{"compound": "monoclinic Na5Li2P5O16", "space_group": "No. 9", "method": "r2SCAN, on the structure from r2SCAN+rVV10", "ε∞ (r2SCAN)": 2.24}
{"compound": "orthorhombic scandium oxyfluoride", "space_group": "No. 29", "method": "r2SCAN, on the structure from r2SCAN", "ε∞ (r2SCAN)": 3.56}
{"compound": "CuSbTe2", "space_group": "P3m1", "method": "r2SCAN, on the structure from HSE06", "ε∞ (r2SCAN)": 32.55}
{"compound": "SbCl3", "space_group": "P63/mmc", "method": "r2SCAN, on the structure from HSE06+D3", "ε∞ (r2SCAN)": 3.66}
{"compound": "BiHg2BeF7", "space_group": "Cc", "method": "r2SCAN, on the structure from HSE06", "ε∞ (r2SCAN)": 2.98}